[SevenNet-l3i5 (machine-learned potential)] Pd2Pb in P63/mmc, No. 194, biaxially strained by +1% in the (0001) plane: average volume per atom = 18.8 A^3/atom
[vdW-DF-cx] B2 TiNi in Pm-3m: aggregate shear modulus = 28.1 GPa, Young's modulus (isotropic average) = 80.0 GPa, effective isotropic Poisson ratio = 0.424, elastic constant C11 = 190 GPa, elastic constant C12 = 167 GPa, elastic constant C13 = 167 GPa; vs lab value: Young's modulus = 83 GPa (austenite, approximate value), Poisson's ratio = 0.33 (austenite, typical value for wire), C11 = 180 GPa (B2), C12 = 150 GPa (B2); TiNi (phase not stated): shear modulus = 27 GPa (parent (austenite) phase)
[HSE06 hybrid DFT] Ba2LaTaO6 in C2/m, No. 12, biaxially strained by -3% in the (001) plane: computed direct gap Eg,dir = 5.276 eV
[r2SCAN meta-GGA] LiCa4Ag3 in Pmm2, No. 25: electric field gradient Vzz at Li = 0.07 ×10²¹ V/m², quadrupole asymmetry parameter for lithium = 0.95, magnitude of the Li quadrupole coupling constant = 0.067 MHz, Li NQR frequency ν_NQR (highest line) = 0.038 MHz
[GGA-PBEsol] WNbAs2P2 in Cm, No. 8: formation energy = -0.47 eV/atom
[r2SCAN+rVV10] La6GaTe5 in C2/m, No. 12: computed energy band gap = 0.00 eV
[HSE06 hybrid DFT] ordered Zn0.5Cd0.5P2 in Pc, No. 7, +4.5% [010]/[001] shear strain: computed direct gap Eg,dir = 2.468 eV
[r2SCAN+rVV10] Na4SrAs2 in R-3m: splitting of the top two valence bands = 0.00 eV
[r2SCAN+U+rVV10] Cs2KCoCl6 in Immm, No. 71: hole effective mass along [001] = 2.9 m_0, mh* along b = 5.3 m_0, hole eff. mass (a direction) = 5.6 m_0
[HSE06 hybrid DFT] Ca2Mg2GeSi in P4mm, No. 99, vacant Mg site (Va_Mg): charge-state transition level (0/-1) referenced to the VBM = 0.01 eV, charge-state transition level (0/-1) under the CBM = 0.48 eV, charge-state transition level (-1/-2) referenced to the VBM = 0.04 eV, charge-state transition level (-1/-2) under the CBM = 0.45 eV
[r2SCAN meta-GGA] Ta2Ni3Ge in P63/mmc, No. 194: magnetic moment per atom = 0.50 μB/atom
[GFN1-xTB (tight binding)] SbB4N5 in I-4, No. 82: average volume per atom = 7.4 A^3/atom
[r2SCAN meta-GGA] K3Li(SeO4)2 in P-3m1, No. 164: hull distance = 25 meV/atom, cohesive energy (E_coh) = 3.81 eV/atom, calculated density = 3.26 g/cc
[r2SCAN meta-GGA] La5Zn2Sn5 in C2/m, No. 12: reflectance at 450 nm = 46 %, reflectance at 550 nm = 47 %, reflectance at 633 nm = 50 %, reflectance at 650 nm = 50 %
[r2SCAN+rVV10] Sr4AuSb2 in R-3m, No. 166: electron occupation of the 5d subshell per gold atom = 9.9, centre of gravity of the occupied Au 5d states with respect to the Fermi energy = -4.99 eV, electron occupation of the 5s subshell per antimony atom = 1.8, centre of gravity of the occupied Sb 5s states with respect to the Fermi energy = -9.63 eV, electron occupation of the 5p subshell per antimony atom = 4.8, centre of gravity of the occupied Sb 5p states with respect to the Fermi energy = -2.66 eV
[r2SCAN+rVV10] Tl2SnAs2O6 in P-3m1, No. 164: ab-plane hole mass = 6.0 m_0, hole effective mass along [001] = 0.64 m_0
[SevenNet-0 (machine-learned potential)] TaRuCu4 in F-43m: lowest zone-center optical phonon frequency (negative if imaginary) = 63.89 cm⁻¹
[HSE06 with spin–orbit coupling] Li2TaO3 in C2/m, No. 12, p-type conduction: max. power factor/τ (T = 300 K) = 7.7 ×10¹⁰ W/(m K² s), max. power factor/τ (T = 600 K) = 21 ×10¹⁰ W/(m K² s), max. power factor/τ (T = 900 K) = 32 ×10¹⁰ W/(m K² s)
[HISS] BeO in P42/mnm, +1.5% uniaxial strain along [100]: computed energy band gap = 10.25 eV; vs lab value: unstrained BeO (P63mc): band gap = 10.6 eV
[GGA-PBEsol] BeZnSe2 in Pmn21 (remark: without LO-TO splitting): highest-frequency Γ mode without LO–TO splitting = 540 cm⁻¹
[GGA-PBEsol] Ti2Sb in P63/mmc, No. 194: near-Fermi-level density of states (DOS, window half-width ≈ 0.2 eV) = 1.283 states/eV per atom
[HSE06 hybrid DFT] elpasolite Rb2NaCrF6: ε_inf = 2.14, index of refraction = 1.46, refractive index anisotropy (Δn) = 0.000, reflectance in the transparent region below the gap = 0.035, optical polarizability = 9.74 Å³ per formula unit
[DFT-LDA] NbTi3 in I4/mmm, No. 139: average volume per atom = 16.2 A^3/atom
[r2SCAN meta-GGA] Li2In in Cmcm: interband ε2 at 3 eV = 16, interband ε2 at 5 eV = 3.3